First-principles data

| compound | symmetry | method | result |
|---|---|---|---|
| CaSn2O5 | Cmcm | HSE06 | unit cell volume (32 atoms) 453.4 Å³ |
| CsKFeGeTe$_4$ | I222, orthorhombic | HSE06 | unit cell volume (Z = 2) 581.0 Å³ |
| 2H delafossite copper(I) ferrite | - | r2SCAN+U | unit cell volume (Z = 2) 91.44 Å³; volume per atom 11.43 Å³ |
| PtAuGa | P6$_3$/mmc, hexagonal | r²SCAN | unit cell volume (6 atoms) 94.75 Å³; volume per atom 15.79 Å³ |
| Bi$_3$Pt$_3$O$_{11}$ | Pn$\bar{3}$, cubic | r²SCAN | unit cell volume 833.0 Å³; number of formula units Z 4 |
| KCdPuBr$_6$ | P$\bar{3}$1c, trigonal | r2SCAN+U | unit cell volume (18 atoms) 661.9 Å³ |
| KCuCoSe$_3$ | P2$_1$/m, monoclinic | r²SCAN | unit cell volume (Z = 2) 259.7 Å³; volume per atom 21.64 Å³ |
| La$_2$YbPb | P4/mmm, tetragonal | r²SCAN | unit cell volume (Z = 1) 127.8 Å³ |